DFT results

Within r²SCAN, tetragonal Fe3Ni4 (I4/mmm) is found to have a mean formation energy of a set of vacancies of 1.74 eV.
Within r²SCAN, trigonal Ca2YTh3Sb6 (P-31m) is found to have a mean formation energy of a set of vacancies of 2.37 eV.
Within GGA-PBEsol, cubic Dy5Lu3Ir2In2 (F-43m) is found to have a mean formation energy of a set of vacancies of 2.05 eV.
Within r²SCAN, tetragonal Mn14FeCo (P4/mmm) is found to have a mean formation energy of a set of vacancies of 1.64 eV.
Within r²SCAN, tetragonal NpGaGe2 (P4/mmm) is found to have a mean formation energy of a set of vacancies of 1.03 eV.
Within r²SCAN, Co3AlSi5 (Imm2) is found to have a mean formation energy of a set of vacancies of 1.36 eV.
orthorhombic LaYNi10 (Pmmm) was studied in r²SCAN, where its mean formation energy of a set of vacancies equals 1.26 eV.